First-principles data

[r2SCAN+SOC] monoclinic Pd4Zr2HfAs4 in Pm (remark: The undoped crystal's own electrons and holes change the coefficient by 10 μV/K or more up to 10²⁰ per cm³ at 300 K, up to 10²¹ at 600 K and up to 10²¹ at 900 K, and the second set's often at heavier doping and lower temperature too. Those values, of which some even have their sign reversed, hang on the overlap, and on giving electrons and holes the same relaxation time. r2SCAN can close a real gap. HSE06 gives these bands no gap): electrical conductivity divided by relaxation time (undoped, third-best conducting axis, 300 K) = 11 ×10¹⁸ per Ω m s, electrical conductivity divided by relaxation time (undoped, third-best conducting axis, 600 K) = 12 ×10¹⁸ per Ω m s, electrical conductivity divided by relaxation time (undoped, third-best conducting axis, 900 K) = 14 ×10¹⁸ per Ω m s
[r2SCAN+SOC] tetragonal PdBaF4 in I4/mcm (remark: The undoped crystal's own electrons and holes change the coefficient by 10 μV/K or more up to 10¹⁸ per cm³ at 900 K, and the second set's often at heavier doping and lower temperature too. Those values hang on the gap, and on giving electrons and holes the same relaxation time. r2SCAN usually makes a gap too narrow. HSE06 gives these bands a gap of 3.75 eV; The holes are so heavy that they may hop rather than move in bands, which the calculation assumes): σ/τ at zero doping and T = 900 K = 0.00016 ×10¹⁸ per Ω m s
[r2SCAN+SOC] CaCu2S2 in P-3m1: a-axis electrical conductivity per relaxation time σ/τ of the undoped material at 900 K = 0.00028 ×10¹⁸ per Ω m s, conductivity-to-relaxation-time ratio (undoped, c direction, 900 K) = 0.00031 ×10¹⁸ per Ω m s
[HSE06+SOC] stannite Cu2HgGeS4 in I-42m: σ/τ at zero doping and T = 600 K = 0.00010 ×10¹⁸ per Ω m s, σ/τ at zero doping and T = 900 K = 0.0071 ×10¹⁸ per Ω m s
[r2SCAN+SOC] hexagonal TbLiGe in P-62m (remark: The undoped crystal's own electrons and holes change the coefficient by 10 μV/K or more up to 10²⁰ per cm³ at 300 K, up to 10²⁰ at 600 K and up to 10²¹ at 900 K, and the second set's often at heavier doping and lower temperature too. Those values, of which some even have their sign reversed, hang on the overlap, and on giving electrons and holes the same relaxation time. r2SCAN can close a real gap. In the DFT code and without spin-orbit coupling, HSE06 gives these bands no gap): σ/τ at zero doping and T = 300 K = 9.8 ×10¹⁸ per Ω m s, σ/τ at zero doping and T = 600 K = 15 ×10¹⁸ per Ω m s, σ/τ at zero doping and T = 900 K = 21 ×10¹⁸ per Ω m s
[HSE06+SOC] rhombohedral CoAgS2 in R-3m: σ/τ at zero doping and T = 600 K = 6e-05 ×10¹⁸ per Ω m s, σ/τ at zero doping and T = 900 K = 0.0065 ×10¹⁸ per Ω m s
[HSE06+SOC] tetragonal TaO2 in I41/a: a-axis electrical conductivity per relaxation time σ/τ of the undoped material at 600 K = 0.00048 ×10¹⁸ per Ω m s, a-axis electrical conductivity per relaxation time σ/τ of the undoped material at 900 K = 0.027 ×10¹⁸ per Ω m s, conductivity-to-relaxation-time ratio (undoped, c direction, 600 K) = 0.00038 ×10¹⁸ per Ω m s, conductivity-to-relaxation-time ratio (undoped, c direction, 900 K) = 0.020 ×10¹⁸ per Ω m s
[HSE06+SOC] low-temperature covellite (CuS): a-axis electrical conductivity per relaxation time σ/τ of the undoped material at 300 K = 400 ×10¹⁸ per Ω m s, a-axis electrical conductivity per relaxation time σ/τ of the undoped material at 600 K = 400 ×10¹⁸ per Ω m s, a-axis electrical conductivity per relaxation time σ/τ of the undoped material at 900 K = 390 ×10¹⁸ per Ω m s, b-axis electrical conductivity per relaxation time σ/τ of the undoped material at 300 K = 400 ×10¹⁸ per Ω m s, b-axis electrical conductivity per relaxation time σ/τ of the undoped material at 600 K = 390 ×10¹⁸ per Ω m s, b-axis electrical conductivity per relaxation time σ/τ of the undoped material at 900 K = 390 ×10¹⁸ per Ω m s
[r2SCAN+SOC] monoclinic InSb2S4Cl in C2/m: σ/τ (undoped, best-conducting axis, 900 K) = 0.00056 ×10¹⁸ per Ω m s, second-largest principal value of intrinsic σ/τ at 900 K = 0.00012 ×10¹⁸ per Ω m s, electrical conductivity divided by relaxation time (undoped, third-best conducting axis, 900 K) = 4.2e-05 ×10¹⁸ per Ω m s
[HSE06+SOC] chalcopyrite ZnSnP2 in I-42d: σ/τ at zero doping and T = 900 K = 0.00020 ×10¹⁸ per Ω m s
[r2SCAN+SOC] monoclinic ZnCaAs in C2/m (remark: The undoped crystal's own electrons and holes change the coefficient by 10 μV/K or more up to 10¹⁸ per cm³ at 600 K and up to 10¹⁹ at 900 K, and the second set's often at heavier doping and lower temperature too. Those values hang on the gap, and on giving electrons and holes the same relaxation time. r2SCAN usually makes a gap too narrow. HSE06 gives these bands a gap of 0.77 eV): σ/τ (undoped, best-conducting axis, 300 K) = 1.8e-05 ×10¹⁸ per Ω m s, σ/τ (undoped, best-conducting axis, 600 K) = 0.019 ×10¹⁸ per Ω m s, σ/τ (undoped, best-conducting axis, 900 K) = 0.26 ×10¹⁸ per Ω m s, second-largest principal value of intrinsic σ/τ at 300 K = 1.6e-05 ×10¹⁸ per Ω m s, second-largest principal value of intrinsic σ/τ at 600 K = 0.017 ×10¹⁸ per Ω m s, second-largest principal value of intrinsic σ/τ at 900 K = 0.22 ×10¹⁸ per Ω m s
[r2SCAN+SOC] Al2SbP in P-4m2 (remark: The undoped crystal's own electrons and holes change the coefficient by 10 μV/K or more up to 10¹⁸ per cm³ at 900 K, and the second set's often at heavier doping and lower temperature too. Those values hang on the gap, and on giving electrons and holes the same relaxation time. r2SCAN usually makes a gap too narrow. HSE06 gives these bands a gap of 1.05 eV): a-axis electrical conductivity per relaxation time σ/τ of the undoped material at 600 K = 0.0016 ×10¹⁸ per Ω m s, a-axis electrical conductivity per relaxation time σ/τ of the undoped material at 900 K = 0.044 ×10¹⁸ per Ω m s, conductivity-to-relaxation-time ratio (undoped, c direction, 600 K) = 0.0016 ×10¹⁸ per Ω m s, conductivity-to-relaxation-time ratio (undoped, c direction, 900 K) = 0.041 ×10¹⁸ per Ω m s